Calculated properties

- CdSiP2 (I-42d): OFR2 volume of the conventional unit cell (Z = 4) 336.3 Å³, volume per atom 21.02 Å³
- IrPtW2 (Pmm2): PBE unit-cell volume 61.31 Å³, number of formula units Z 1
- Cu2Au (P-3m1): r2SCAN cell volume 41.55 Å³, number of atoms in the cell 3
- Nb4Cu3 (P6/mmm): r2SCAN volume of the unit cell (7 atoms) 106.3 Å³
- RbNbI5Cl (P1): PET-OMAD-S (machine-learned potential) cell volume 301.2 Å³, number of atoms in the cell 8
- Hg3PbSe2Te2 (Cm): PET-OMat-S (machine-learned potential) unit cell volume (16 atoms) 546.9 Å³
- AsP2SbSe6 (P1): vdW-DF-cx unit cell volume 249.4 Å³, number of atoms in the cell 10
- AgCs2F4 (Cmce): PBE cell volume (28 atoms) 635.3 Å³, volume per atom 22.69 Å³
- GeN3Ti4 (P6_3/mmc): r2SCAN cell volume (16 atoms) 177.4 Å³
- CaFeO6Si2 (C2/c): LDA cell volume V 424.4 Å³, number of atoms in the cell 40
- LuO2 (P-1): HSE06 conventional cell volume (Z = 3) 114.8 Å³
- CuNi2O6Te (C2/m): r2SCAN unit cell volume 228.4 Å³, number of formula units Z 2
- Sr2CdSb2 (Cmc21): WC volume of the unit cell 646.8 Å³, number of formula units Z 4
- MgO6Zn5 (P31m): SevenNet-l3i5+D3(BJ) (machine-learned potential) volume of the conventional unit cell 145.3 Å³, number of atoms in the cell 12
- AuGeHfSi (P4/nmm): r2SCAN volume of the unit cell (Z = 2) 138.4 Å³, volume per atom 17.29 Å³
- AgPd2Sn (Fm-3m): r2SCAN volume of the unit cell (16 atoms) 268.4 Å³
- B2 NiMn (Pm-3m): r2SCAN unit-cell volume 24.86 Å³, number of formula units Z 1
- H2V (I4/mmm): r2SCAN unit-cell volume (6 atoms) 39.60 Å³
- Nb: PBE conventional cell volume 36.62 Å³, number of atoms in the cell 2
- rutile VO2 (P42/mnm): r²SCAN+D3(BJ) conventional cell volume (Z = 2) 57.89 Å³
- Be2Cl8CsV (R-3): r²SCAN+U+rVV10 unit cell volume (hexagonal axes, 36 atoms) 837.7 Å³
- O5S2Ti2Y2 (I4/mmm): r2SCAN unit cell volume 326.5 Å³, number of formula units Z 2
- Pt3Ti2 (C2/m): EAM (force field) volume of the conventional unit cell 157.9 Å³, number of formula units Z 2
- B2PSb (R3m): PET-OMat-S (machine-learned potential) unit cell volume (hexagonal axes) 179.8 Å³, number of atoms in the cell 12
- NaNbO3 (Pnma): r2SCAN unit cell volume 234.2 Å³, number of atoms in the cell 20
- La3Pd4Zn7 (C2/m): r2SCAN cell volume V 535.9 Å³, number of atoms in the cell 28
- SrPt2Zn3 (P6/mmm): TM unit cell volume (Z = 1) 107.8 Å³
- BN2Sc (Pna2_1): PBE volume of the unit cell (Z = 4) 148.6 Å³
- B3Ni5 (I4/mcm): r2SCAN volume of the conventional unit cell (32 atoms) 269.8 Å³
- LiVOsSn (F-43m): MS0 unit cell volume (Z = 4) 232.7 Å³
- Hf2N4TiZr (Cm): PBEsol volume of the conventional unit cell 176.0 Å³, number of formula units Z 2, volume per atom 11.00 Å³
- Al2B3LaO9 (P321): r2SCAN volume of the unit cell 144.9 Å³, number of formula units Z 1